DFT results

orthorhombic sodium copper bromide (Na2CuBr4) [Cmmm, no. 65] / PET-OMat-S (machine-learned potential) / volume of the conventional unit cell: 405.4 Å³ / number of atoms in the cell: 14
CdAg4As2 [R-3m] / r²SCAN / unit-cell volume (hexagonal axes): 396.3 Å³ / number of formula units Z: 3 / volume per atom: 18.87 Å³
Pt2Si [I4/mmm] / r²SCAN / cell volume V (6 atoms): 92.64 Å³ / volume per atom: 15.44 Å³
monoclinic scandium palladium arsenide (ScPdAs) [P21/m, no. 11] / r²SCAN / volume of the unit cell: 307.4 Å³ / number of formula units Z: 6
monoclinic La4C2Cl5 [P2/m, no. 10] / r2SCAN+rVV10 / volume of the unit cell (Z = 1): 277.3 Å³
anticotunnite Li2O / rigid-ion Morse (force field) / unit-cell volume: 93.22 Å³ / number of formula units Z: 4
wakefieldite (YVO4) / MACE-MPA-0 (machine-learned potential) / conventional cell volume (24 atoms): 334.7 Å³
tetragonal RbKSc2P2O [I4mm, no. 107] / GGA-PBEsol / cell volume V (14 atoms): 311.6 Å³
monoclinic ordered CdSe0.1S0.1Te0.8 [Pm, no. 6] / Stillinger-Weber (force field) / volume of the unit cell: 646.5 Å³ / number of atoms in the cell: 20 / volume per atom: 32.33 Å³
orthorhombic SrAgSn intermetallic [Imm2, no. 44] / r²SCAN / cell volume (12 atoms): 327.0 Å³
orthorhombic nickel gallium arsenide (Ni3Ga2As) [Pmn21, no. 31] / r²SCAN / conventional cell volume: 318.7 Å³ / number of formula units Z: 4
AgAl [P42/mmc] / HSE / unit cell volume: 134.2 Å³ / number of atoms in the cell: 8